First-principles data

Q: What does PET-OMat-S (machine-learned potential) give for Nb3W2Al (P4/mmm)?
A: The conventional cell volume is 102.9 Å³ and the number of atoms in the cell is 6.

Task: estimate the r²SCANh result for triclinic Ca8CrGe7O24 (#2).
Answer: conventional cell volume (Z = 1) 410.8 Å³